First-principles data

GGA-PBEsol predicts that Mn2Fe3In3 (Pmmm) (remark: doubtful: it relaxed to a cell whose proportions differ from the given one's by over 8%; another spin order may be lower) has a total magnetic moment of 11.82 μB per formula unit.
HSE gives double perovskite strontium yttrium tantalate a total magnetic moment of 0.00 μB per formula unit.
r2SCAN+rVV10 gives Hg4CdTe5 (I-4) a total magnetic moment of 0.00 μB per formula unit.
HSE06+D3 predicts that Sb2Se3 (antimony(III) selenide) (Pnma) has a total magnetic moment of 0.00 μB per formula unit.